{"compound": "BaGa2B2O7", "space_group": "Cmcm", "system": "-1.5% biaxial strain in the (001) plane", "method": "MACE-MPA-0 (machine-learned potential)", "E_strain [meV per atom]": 3.692, "mean in-plane stress σ∥ (positive = tensile) [GPa]": -3.072}